Al2MoO6 (space group P4_2/mnm), vacancy on the Mo sublattice by r2SCAN with HSE06 band edges => (-1/-2) double acceptor level above the valence band 1.84 eV, (-1/-2) double acceptor level below the conduction band 0.37 eV
strontium tin oxide (space group Cmcm), Li-for-Sr substitution by DD-RSH-CAM (remark: further charges may be stable) => (0/-1) acceptor level above the valence band 2.00 eV, (0/-1) acceptor level below the conduction band 3.47 eV
CdAlSbTe (space group R3m), vacancy on the Al sublattice by HSE06 (remark: further charges may be stable) => (+1/-1) transition level above the valence band 0.71 eV, (+1/-1) transition level below the conduction band 1.07 eV, (-1/-2) double acceptor level above the valence band 0.72 eV, (-1/-2) double acceptor level below the conduction band 1.06 eV, (-2/-3) triple acceptor level above the valence band 1.14 eV, (-2/-3) triple acceptor level below the conduction band 0.63 eV
Ba2InSbO6 (space group Fm-3m), W on Sb's site by HSE06 => (+1/0) donor level above the valence band 2.62 eV, (+1/0) donor level below the conduction band 0.00 eV
amorphous HfSiO4, interstitial K, mean over sites by r2SCAN (remark: the same calculation in HSE06 failed its lab check; a learned potential made the glass) => (+1/0) donor level above the valence band 4.24 eV
ordered ZnTe0.5S0.5 (space group Cm), H interstitial by r2SCAN with HSE06 band edges => (+1/-1) transition level above the valence band 1.00 eV, (+1/-1) transition level below the conduction band 1.10 eV
aluminium nitride, defect pair of a N self-interstitial and a Zr-for-Al substitution by HSE06 => (+2/+1) double donor level above the valence band 0.74 eV, (+2/+1) double donor level below the conduction band 4.86 eV, (+1/0) donor level above the valence band 1.89 eV, (+1/0) donor level below the conduction band 3.71 eV, (0/-2) transition level above the valence band 4.36 eV, (0/-2) transition level below the conduction band 1.23 eV
Sc2S3 (space group C2/m), P on S's site, site 8j at 0.25 0.34 0.76 by r2SCAN with HSE06 band edges => (0/-1) acceptor level above the valence band 0.74 eV, (0/-1) acceptor level below the conduction band 1.17 eV
C4H7ClN2Na2O4S (space group Imma), C vacancy, site 8h at 0 0.18 0.28 by r2SCAN+rVV10 with HSE06 band edges => (+1/0) donor level above the valence band 0.65 eV, (+1/0) donor level below the conduction band 3.21 eV, (0/-1) acceptor level above the valence band 1.53 eV, (0/-1) acceptor level below the conduction band 2.32 eV, (-1/-2) double acceptor level above the valence band 3.05 eV, (-1/-2) double acceptor level below the conduction band 0.80 eV
pyrite-type GeN2 (space group Pa-3), N vacancy by r2SCAN with HSE06 band edges => (-1/-2) double acceptor level above the valence band 2.92 eV, (-1/-2) double acceptor level below the conduction band 0.93 eV, (-2/-3) triple acceptor level above the valence band 2.96 eV, (-2/-3) triple acceptor level below the conduction band 0.90 eV
Sr2Bi2O7 (space group Imma), W-for-Bi substitution, Wyckoff 4d, x = 0.25, y = 0.25, z = 0.75 by DD-RSH-CAM (remark: further charges may be stable) => (+1/0) donor level above the valence band 2.64 eV, (+1/0) donor level below the conduction band 0.01 eV
tantalum-oxygen glass (28.6 at.% Ta and 71.4 at.% O), Si-for-O substitution, ⟨…⟩ over sites by r2SCAN (remark: the same calculation in HSE06 failed its lab check; a learned potential made the glass) => (+2/+1) double donor level above the valence band 3.37 eV, (+1/0) donor level above the valence band 2.96 eV, (0/-1) acceptor level above the valence band 3.56 eV, (-1/-2) double acceptor level above the valence band 3.50 eV, (+2/0) transition level above the valence band 3.16 eV, (0/-2) transition level above the valence band 3.53 eV
beta-tellurium(VI) oxide, S-for-O substitution by r2SCAN with HSE06 band edges (remark: further charges may be stable) => (+3/+2) triple donor level above the valence band 1.56 eV, (+3/+2) triple donor level below the conduction band 1.37 eV, (+2/0) transition level above the valence band 2.47 eV
Mg2Cd2TeSe3 (space group C2), vacancy on the Mg sublattice by HSE06 (remark: further charges may be stable) => (+2/0) transition level above the valence band 0.73 eV, (+2/0) transition level below the conduction band 1.66 eV, (0/-1) acceptor level above the valence band 1.14 eV, (0/-1) acceptor level below the conduction band 1.25 eV, (-1/-2) double acceptor level above the valence band 1.16 eV, (-1/-2) double acceptor level below the conduction band 1.23 eV
2H-tungsten(IV) selenide (space group P6_3/mmc), F-for-Se substitution by DD-RSH-CAM => (+1/0) donor level above the valence band 0.71 eV, (+1/0) donor level below the conduction band 0.81 eV, (0/-1) acceptor level above the valence band 1.44 eV, (0/-1) acceptor level below the conduction band 0.08 eV
diamond-cubic Ge (space group Fd-3m), Al on Ge's site next to S on Ge's site by HSE06 => (+1/0) donor level above the valence band 0.53 eV, (+1/0) donor level below the conduction band 0.22 eV, (0/-1) acceptor level above the valence band 0.61 eV, (0/-1) acceptor level below the conduction band 0.14 eV
IrTe6Br3 (space group R-3c), S-for-Br substitution by r2SCAN+rVV10 with HSE06 band edges (remark: further charges may be stable) => (0/-1) acceptor level above the valence band 0.55 eV, (0/-1) acceptor level below the conduction band 1.11 eV
InSiSe3 (space group P-31m), vacancy on the In sublattice by r2SCAN+rVV10 with HSE06 band edges (remark: further charges may be stable) => (+3/+1) transition level above the valence band 0.35 eV, (+3/+1) transition level below the conduction band 1.29 eV, (+1/-1) transition level above the valence band 0.70 eV, (+1/-1) transition level below the conduction band 0.93 eV, (-1/-2) double acceptor level above the valence band 0.74 eV, (-1/-2) double acceptor level below the conduction band 0.89 eV
zinc rhodate spinel, H interstitial by DD-RSH-CAM => (+1/0) donor level above the valence band 2.22 eV, (+1/0) donor level below the conduction band 1.47 eV, (0/-1) acceptor level above the valence band 3.33 eV, (0/-1) acceptor level below the conduction band 0.35 eV
K2Na4Be2O5 (space group P42/mnm), N on O's site, site 8j at 0.23 0.23 0.36 by HSE06 => (+1/0) donor level above the valence band 0.28 eV, (+1/0) donor level below the conduction band 3.87 eV, (0/-1) acceptor level above the valence band 3.19 eV, (0/-1) acceptor level below the conduction band 0.96 eV
IrSbTe (space group P2_13), vacancy on the Te sublattice by HSE06 => (+2/+1) double donor level above the valence band 0.39 eV, (+2/+1) double donor level below the conduction band 0.87 eV, (+1/0) donor level above the valence band 0.50 eV, (+1/0) donor level below the conduction band 0.76 eV
RbBiCr4O14 (space group P2_1/c), antisite Bi on the Rb sublattice by HSE06 => (+2/+1) double donor level above the valence band 2.12 eV, (+2/+1) double donor level below the conduction band 1.31 eV
Tb3WO6(BO3) (space group P6_3), vacancy on the W sublattice by DD-RSH-CAM (remark: further charges may be stable; 4f levels left out) => (+4/+3) transition level above the valence band 0.48 eV, (+4/+3) transition level below the conduction band 5.71 eV, (+3/+1) transition level above the valence band 2.69 eV, (+3/+1) transition level below the conduction band 3.50 eV
Zn2GeSiP4 (space group I-4), Sb on Ge's site by HSE06 => (+1/0) donor level above the valence band 1.66 eV, (+1/0) donor level below the conduction band 0.22 eV, (0/-1) acceptor level above the valence band 1.88 eV, (0/-1) acceptor level below the conduction band 0.01 eV